First-principles data

Pb₂Hg₂S₃Se (R3m) / PBEsol / unit cell volume (hexagonal axes) 564.8 Å³ / number of formula units Z 3
Y₂Mn₃Si₅ (P4/mnc) / r2SCAN / unit cell volume 622.0 Å³ / number of atoms in the cell 40 / volume per atom 15.55 Å³
Cu₄As (I4/m) / N12 / unit cell volume (Z = 2) 123.7 Å³
HfTiSi₂O₈ (I4̄m2) / SG4 / unit cell volume 245.1 Å³ / number of formula units Z 2
Zn3Al2Se6 (R3) / HSE06 / unit cell volume (hexagonal axes, 33 atoms) 801.6 Å³
CrMo₂B₁₂ (Immm) / SevenNet-0 (machine-learned potential) / unit cell volume (Z = 2) 248.9 Å³
FeCu₃Ni₃ (I4mm) / PBEsol / unit cell volume 152.2 Å³ / number of atoms in the cell 14
hexagonal YAlO3 (P63/mmc) / revTPSS / unit cell volume 118.6 Å³ / number of atoms in the cell 10